Simulation summary

DFT-PBE predicts that TaGe2Sb in R3m has a unit-cell volume (hexagonal axes, 12 atoms) of 258.3 Å³.
DFT-PBEsol gives Al2Nb in P6/mmm a unit-cell volume (3 atoms) of 48.01 Å³.